Calculated properties

| crystal | space group | method | result |
|---|---|---|---|
| trigonal Hf7Zr(CN2)4N8 | P3m1 | r2SCANh | volume of the conventional unit cell 343.8 Å³; number of formula units Z 1 |
| cuspidine-type Gd4Ga2O9 | - | r2SCAN | unit-cell volume (60 atoms) 868.8 Å³ |
| tetragonal lanthanum carbide | I4/mmm | r2SCAN | cell volume V 102.8 Å³; number of formula units Z 2; volume per atom 17.13 Å³ |
| α-thorium(IV) silicate | - | r2SCAN | volume of the conventional unit cell 323.5 Å³; number of atoms in the cell 24 |
| rhombohedral TlScSe2 | R-3m | r2SCAN+rVV10 | unit cell volume (hexagonal axes, 12 atoms) 307.7 Å³; volume per atom 25.64 Å³ |
| trigonal CsYSeS | P-3m1 | r2SCAN+rVV10 | unit-cell volume (Z = 2) 241.5 Å³; volume per atom 30.19 Å³ |
| Sr8Bi11TaO38 | P2 | r2SCAN | volume of the conventional unit cell (58 atoms) 913.5 Å³ |
| cubic Li2ZnGe | F-43m | BEEF-vdW | unit cell volume 238.1 Å³; number of formula units Z 4 |
| RbFeO6I | P312 | HSE06 | volume of the unit cell (9 atoms) 139.4 Å³; volume per atom 15.48 Å³ |
| monoclinic C6H4BCl3N2Te | C2/m | rVV10 | unit cell volume (Z = 4) 986.3 Å³; volume per atom 14.50 Å³ |
| tetragonal Cs2SrH2F2 | I4/mmm | r2SCAN | cell volume V 354.5 Å³; number of formula units Z 2 |
| BaSrZr2O6 | Amm2 | SevenNet-0 (machine-learned potential) | unit cell volume 302.5 Å³; number of formula units Z 2; volume per atom 15.13 Å³ |
| monoclinic BaYbMg3F10 | P21/c | r2SCAN | unit cell volume (60 atoms) 747.0 Å³; volume per atom 12.45 Å³ |
| Heusler Ru2MnGa | Fm-3m | BLYP | unit cell volume (16 atoms) 224.8 Å³ |
| trigonal Ba4Zr4Al14Te | P-3m1 | r2SCAN | volume of the conventional unit cell (Z = 1) 633.6 Å³; volume per atom 27.55 Å³ |
| cubic Ca3NP | Pm-3m | r2SCAN | unit-cell volume 104.5 Å³; number of formula units Z 1; volume per atom 20.91 Å³ |